First-principles data

Q: What does r²SCAN give for VNi6Cu2 [No. 189]?
A: The Drude plasma energy ħΩ_p is 4.03 eV, the RMS Fermi velocity is 3.26 ×10⁵ m/s, the ρ0 × λ is 10.4 ×10⁻¹⁶ Ω m², the minimum plasma frequency is 2.18 eV, the ωp,max is 6.26 eV and the resistivity scaling figure of merit ρλ for the best axis is 4.43 ×10⁻¹⁶ Ω m².

Q: What does r²SCAN give for CaPdGa2Ge [Imm2]?
A: The Drude plasma energy ħΩ_p is 4.89 eV, the RMS Fermi velocity is 7.71 ×10⁵ m/s, the ρ0 × λ is 16.7 ×10⁻¹⁶ Ω m², the minimum plasma frequency is 4.68 eV, the ωp,max is 5.12 eV and the resistivity scaling figure of merit ρλ for the best axis is 16.1 ×10⁻¹⁶ Ω m².

Task: estimate the r²SCAN result for Y2Rh4ZnGa3 [P-4m2].
Answer: Drude plasma energy ħΩ_p 3.79 eV, RMS Fermi velocity 4.62 ×10⁵ m/s, ρ0 × λ 16.6 ×10⁻¹⁶ Ω m², minimum plasma frequency 3.07 eV, ωp,max 4.10 eV and resistivity scaling figure of merit ρλ for the best axis 14.1 ×10⁻¹⁶ Ω m²

Task: estimate the r²SCAN result for Au2HfAl [No. 225].
Answer: Drude plasma energy ħΩ_p 5.93 eV, RMS Fermi velocity 9.78 ×10⁵ m/s and ρ0 × λ 13.7 ×10⁻¹⁶ Ω m²

Task: estimate the r²SCAN+rVV10 result for Ba4GeSeBr2 [No. 10].
Answer: Drude plasma energy ħΩ_p 0.41 eV, RMS Fermi velocity 1.85 ×10⁵ m/s, ρ0 × λ 589 ×10⁻¹⁶ Ω m², minimum plasma frequency 0.30 eV, ωp,max 0.56 eV and resistivity scaling figure of merit ρλ for the best axis 324 ×10⁻¹⁶ Ω m²

Task: estimate the r²SCAN result for Ca2Pt3AuGa4 [No. 115].
Answer: Drude plasma energy ħΩ_p 4.98 eV, RMS Fermi velocity 6.24 ×10⁵ m/s, ρ0 × λ 13.0 ×10⁻¹⁶ Ω m², minimum plasma frequency 3.73 eV, ωp,max 5.50 eV and resistivity scaling figure of merit ρλ for the best axis 10.5 ×10⁻¹⁶ Ω m²

Q: What does r²SCAN give for Yb2RhRuO6 [No. 12]?
A: The Drude plasma energy ħΩ_p is 0.72 eV, the RMS Fermi velocity is 0.47 ×10⁵ m/s, the ρ0 × λ is 57.8 ×10⁻¹⁶ Ω m², the minimum plasma frequency is 0.37 eV, the ωp,max is 0.85 eV and the resistivity scaling figure of merit ρλ for the best axis is 43.8 ×10⁻¹⁶ Ω m².

Q: What does r²SCAN give for YNiSb2 [No. 129]?
A: The Drude plasma energy ħΩ_p is 4.19 eV, the RMS Fermi velocity is 5.32 ×10⁵ m/s, the ρ0 × λ is 16.7 ×10⁻¹⁶ Ω m², the minimum plasma frequency is 2.49 eV, the ωp,max is 4.82 eV and the resistivity scaling figure of merit ρλ for the best axis is 13.0 ×10⁻¹⁶ Ω m².